crystal; space group; theory; spectral extent of optical hyperbolicity [eV]; average interband ε₂ between 800 and 2500 nm
NaHg2; P6/mmm; r2SCAN meta-GGA; 0.31; 1.3